First-principles data

Crystal, Symmetry, Case, Method, Remark, Result
a-SiC9 (2.252 g/cc), -, -, r2SCAN+rVV10, a learned potential made the glass, Young's modulus 232 GPa; average atomic coordination 3.16; average bond distance 1.550 Å; energy of formation ΔEf 0.563 eV per atom; pressure -2.4 GPa
MgH2, Pbca, -, r2SCAN, -, Pugh ratio (K/G) 1.42; P-wave velocity VP 8.05 km s⁻¹; shear wave velocity 4.85 km s⁻¹; average sound speed v_avg 5.37 km s⁻¹; Debye temperature (ΘD) 770 K; lower limit of lattice thermal conductivity 2.3 W/(m K)
Fr2PuO2Cl4, #12, -, HSE06, -, theoretical minimum direct band gap 2.88 eV
Rb2PtS2, Immm, at 300 K, r2SCAN+rVV10, -, 50% quantile of the κL-weighted phonon frequency distribution 50 cm-1; 90% quantile of the κL-weighted phonon frequency distribution 145 cm-1
NiVSe3, #40, -, r2SCAN, -, Neel temperature 158 K; TMF 226 K; Curie-Weiss temperature θCW 194 K; magnon band width 209 meV
Zr2Pd9Ga, #123, -, r2SCAN, -, interband contribution to ε2 at 0.5 eV 28; interband contribution to ε2 at 0.75 eV 18; interband contribution to ε2 at 1 eV 19; interband contribution to ε2 at 1.25 eV 17; interband contribution to ε2 at 1.5 eV 28; interband contribution to ε2 at 2 eV 41
Y4AgBiS8, R3m, at 600 K, r2SCAN+rVV10, -, "lattice thermal conductivity along the a axis 0.93 W/(m K); κL,b 0.93 W/(m K); κL along c 0.90 W/(m K)"
Na3BO3, P21/c, at 300 K, r2SCAN, -, cubic force at classical thermal amplitudes (% of harmonic) 16; four-phonon share of heat-carrying phonon scattering in per cent 21; 100 × κC/(κP + κC) 38
CrNi12Sn3, #123, -, SevenNet-l3i5 (machine-learned potential), -, B0 178 GPa
C14H12CdN6O6, #14, -, r2SCAN+rVV10, -, n(N 2p) per atom summed over filled states 3.3; centre of gravity of the occupied N 2p states with respect to the top of the valence band -4.83 eV; n(H 1s) per atom summed over filled states 0.5; centre of gravity of the occupied H 1s states with respect to the top of the valence band -6.95 eV
C26H36N4O8Zn, #2, -, r2SCAN+rVV10, -, B0 14 GPa
LaFeWO6, #7, -, r2SCAN+U, -, zz component of the La electric-field-gradient tensor in its principal axis system -7.82 ×10²¹ V/m²; La-site field-gradient asymmetry parameter 0.46; absolute value of eQV_zz/h at the lanthanum nucleus 38.9 MHz; highest NQR transition frequency for La 8.16 MHz; zz component of the Fe electric-field-gradient tensor in its principal axis system -0.22 ×10²¹ V/m²; Fe-site field-gradient asymmetry parameter 0.81
RhSbS, P213, electrons, r2SCAN+SOC, "The undoped crystal's own electrons and holes change the coefficient by 10 μV/K or more up to 10¹⁹ per cm³ at 900 K, and the second set's often at heavier doping and lower temperature too. Those values hang on the gap, and on giving electrons and holes the same relaxation time. r2SCAN usually makes a gap too narrow. HSE06 gives these bands a gap of 1.43 eV", highest power factor normalised by the relaxation time at room temperature 23 ×10¹⁰ W/(m K² s); highest power factor normalised by the relaxation time at 600 K 59 ×10¹⁰ W/(m K² s); highest power factor normalised by the relaxation time at 900 K 82 ×10¹⁰ W/(m K² s)
FrNiGaF6, #74, -, r2SCAN+U, -, n(Ni 3d) per atom summed over filled states 8.1; centre of gravity of the occupied Ni 3d states with respect to the top of the valence band -1.64 eV; n(Ga 4s) per atom summed over filled states 0.4; centre of gravity of the occupied Ga 4s states with respect to the top of the valence band -6.96 eV; n(Ga 4p) per atom summed over filled states 0.6; centre of gravity of the occupied Ga 4p states with respect to the top of the valence band -4.91 eV
Zr10Ga3Bi3, #189, -, r2SCAN, -, N_4d(EF) of Zr in states/(eV·Zr atom) 0.74; N_4s(EF) of Ga in states/(eV·Ga atom) 0.006; N_4p(EF) of Ga in states/(eV·Ga atom) 0.10; N_6s(EF) of Bi in states/(eV·Bi atom) 0.005; N_6p(EF) of Bi in states/(eV·Bi atom) 0.074
La20Mn8AgC12Sb7, #225, -, PBEsol, -, volume per atom 21.9 A^3/atom